Q: What does r2SCAN+rVV10 give for the (101) surface of Ba2Bi3 [Immm] (ending in Ba over 2 Bi)?
A: The WF is 2.60 eV.

Task: estimate the r2SCAN+rVV10 result for orthorhombic metaboric acid (H3B3O6).
Answer: C11 78.5 GPa, C12 7.8 GPa, C13 39.1 GPa, C22 26.8 GPa, C23 -1.3 GPa and C33 64.7 GPa

Q: What does r2SCAN+rVV10 give for titanium dioxide (112) (I4_1/amd) on top of sodium octafluoroprotactinate(V) (001)?
A: The work of separation is 0.24 J/m², the minimum atom–atom distance between film and substrate is 2.49 Å and the potential step due to the interface dipole is 0.05 eV.

Task: estimate the DFT (r2SCAN) result for FeUSe3 [Cmcm].
Answer: shortest Fe–Se bond length 2.51 Å and shortest U–Se bond length 2.90 Å

Task: estimate the DFT (r2SCAN) result for Ca2MgPuO6 [P21/c].
Answer: m_e* at 10° from a 9.8 m_e, electron mass 10° off the ab-plane normal 13 m_e and effective electron mass in the b direction 16 m_e

Task: estimate the DFT (r2SCAN) result for Rb5PaSe5 [C2/m].
Answer: r²SCAN bandgap excluding SOC 1.75 eV

Q: What does r2SCAN with HSE06 band edges give for Zr5Si3 on GaAs(001) (remark: this method failed a lab check: a barrier's change between two contacts on one III–V crystal; this method failed a lab check: a barrier's change between two nitrides or other such compounds on Si or Ge)?
A: The n-type barrier height is 0.491 eV and the p-type barrier height is 0.734 eV.

Task: estimate the DFT (r2SCAN) result for Ga1 Mg1 Ni1 O4 [Imma] (biaxially strained by +0.5% in the (100) plane).
Answer: atomic volume 9.9 Å³/atom

Q: What does DFT (r2SCAN) give for Ba2Zn4AlSi3 [P-4m2]?
A: The Bader volume averaged over Ba sites is 24.8 Å3, the Bader volume averaged over Zn sites is 17.6 Å3, the Bader volume averaged over Al sites is 17.1 Å3 and the Bader volume averaged over Si sites is 23.6 Å3.

Task: estimate the DFT (r2SCAN) result for Al1 Ca2 Pd3 [R-3m].
Answer: C11 160 GPa, C12 54.0 GPa, C13 60.6 GPa, C33 170 GPa, C44 23.3 GPa and C14 6.2 GPa

Task: estimate the DFT (r2SCAN) result for Co1 Ge1 Ni3 Si1 [P3m1] (remark: doubtful: it includes the strain energy of another functional's geometry).
Answer: formation energy -0.29 eV atom⁻¹

Q: What does DFT (r2SCAN) give for Bi2 Ni1 Pt1 Y2 [Pm]?
A: The formation energy is -0.95 eV atom⁻¹.

Task: estimate the r2SCAN+U result for Ba2CrWO6 [I4/mmm] (at 300 K).
Answer: lattice component of thermal conductivity (κ_l) 4.8 W/(m K), κ_L (isotopically pure) 4.8 W/(m K), lattice thermal conductivity of a polycrystal with 100 nm grains 3.6 W/(m K), thermal diffusivity of the lattice 1.9 mm²/s, constant-volume heat capacity 2.44 MJ/(m³ K) and anharmonic phonon line width in % of frequency (heat-capacity-weighted average) 2.1

Task: estimate the DFT (r2SCAN) result for As2 Ga2 K2 O1 [C2/m].
Answer: electric field gradient V_zz at K 0.39 ×10²¹ V/m², K quadrupolar asymmetry parameter η_Q 0.85, K quadrupolar coupling constant C_Q (absolute value) 0.562 MHz, highest NQR transition frequency for K 0.313 MHz, electric field gradient V_zz at Ga 2.04 ×10²¹ V/m² and Ga quadrupolar asymmetry parameter η_Q 0.29

Q: What does r2SCAN+rVV10 give for molybdenum(110) on top of germanium(110)?
A: The minimum atom–atom distance between film and substrate is 2.48 Å and the potential step due to the interface dipole is -0.16 eV.

Task: estimate the r2SCAN+rVV10 result for Ag1 La1 Sr1 Te3 [P2_1/m].
Answer: energy above the ground-state hull 26 meV per atom, E_coh 4.28 eV atom⁻¹, ρ 5.89 g/cc and formation enthalpy with spin-orbit coupling -1.468 eV atom⁻¹